First-principles data

InRbS2 [R-3m, rhombohedral] by DFT-PBEsol → ΔH_f -0.9 eV per atom
V4C3O [Cmmm] by PET-OMAD-S (machine-learned potential) (remark: without LO-TO splitting) → highest-frequency Γ mode without LO–TO splitting 790 1/cm